compound  symmetry  theory  remark  result
AgCdTe₄  P2₁/c, no. 14  r²SCAN  -  net magnetic moment 0.00 μB/formula unit
Ag₆TiCr₂F₁₈  P3̄m1, no. 164  PBE+U  another spin order may be lower  magnetic moment 4.02 μB per formula unit
CsCu2Cl3  Cmcm  r2SCAN+rVV10  -  total magnetic moment per formula unit 0.00 μB
CsMo(SO₄)₂  P3̄, no. 147  r2SCAN+U  the magnetic order is undecided  net moment 3.0 μB per formula unit